compound; symmetry; theory; Debye-averaged speed of sound [km s⁻¹]; maximum speed of sound in any direction [km s⁻¹]; lowest elastic wave velocity along any direction [km s⁻¹]; acoustic impedance Z (polycrystal) [MRayl]; Cahill minimum thermal conductivity κ_min at 300 K [W/mK]
Rh2Ge3Te3; R-3, rhombohedral; r2SCAN+rVV10; 3.22; 5.19; 2.73; 37.1; 0.70